First-principles data

Calculations on BaSrAuAg in F-43m with HISS yield a unit cell volume of 508.8 Å³, a number of formula units Z of 4 and a volume per atom of 31.80 Å³.